{"formula": "In₄AlSb₂P₃", "sg": "Cm, monoclinic", "xc": "BEEF-vdW", "energy of mixing from In4AlSb5 and In4AlP5 in the Imm2 structure [meV/atom]": 37.12}